sodium lead osmium oxide Na2PbOsO6 (space group C2/m, no. 12)
functional: DFT-r2SCAN
N(EF) with SOC: 0.006 per eV per atom